Simulation summary

Within r2SCAN+rVV10 shifted to the HSE06 gap, CsDyCdSe3 [Cmcm, No. 63] is found to have a RI at 589 nm (along a) of 2.49, a refractive index nb at 589 nm of 2.36 and a refractive index along the c axis at 589 nm of 2.52.
the (111) Heusler Co2NbAl surface [Fm-3m, No. 225] (terminated by half a layer of Al over Co) was studied in r²SCAN, where its sphere-integrated magnetic moment of the topmost cobalt atoms equals 1.23 μ_B.
Within r²SCAN, V2MoMn3B4 [Amm2, No. 38] is found to have a d ln μ/d ln V of the magnetic moment μ of 2.38 and a modulus of hydrostatic compression of 228 GPa.
stannite Cu2HgSiTe4 was studied in r2SCAN+SOC, where its computed energy of the lowest unoccupied state relative to the highest occupied state equals 0.140 eV.
Hf2Ir3Zn2 [C2/m] was studied in r²SCAN, where its zinc electric field gradient (Vzz) equals -6.85 ×10²¹ V/m² and its quadrupole asymmetry parameter for zinc equals 0.35.
Within r²SCAN, Hf3FeC [Cmcm] is found to have a plasma energy of 2.25 eV, an RMS Fermi velocity of 2.27 ×10⁵ m/s, a resistivity–mean free path product (ρλ) of 23.4 ×10⁻¹⁶ Ω m², a plasma frequency along the direction where it is lowest of 1.29 eV, a maximum plasma energy ħω_p of 3.12 eV and a best-axis ρλ of 12.9 ×10⁻¹⁶ Ω m².
Within r²SCAN, ScAgCd2 [Fm-3m, No. 225] (biaxially strained by +1.6% in the (111) plane) (remark: without LO-TO splitting) is found to have a highest phonon wavenumber at q = 0 (without LO–TO splitting) of 208 1/cm.
Within r2SCAN+rVV10, Li2TlSbBr6 [R-3, No. 148] is found to have a number of electrons in occupied 4p states per Br atom of 5.5 and a centroid of the occupied Br 4p PDOS (E_VBM = 0) of -2.42 eV.
Within r²SCAN, Ru2AuGa3 [P4/mmm, No. 123] is found to have a reflection dip wavelength λ_dip of 410 nm and a R_min at the reflectivity dip of 41 %.
Within HSE, Pt substituting for Au in CaAu4Cd2 [I4/mmm] (1 in 16) (remark: doubtful: it includes the strain energy of another functional's geometry) is found to have a substitution energy E_sub of -0.26 eV.
Within r2SCAN+rVV10, the 237Np Mössbauer spectrum of Rb12NpO7 [R-3] is found to have a Np Mössbauer isomer shift with respect to NpAl2 of -59 mm/s.
Within r²SCAN, La2ThPN5 [I4/mcm] is found to have an ab-plane effective electron mass of 2.7 m₀ and an effective mass of electrons along the crystallographic c axis of 0.64 m₀.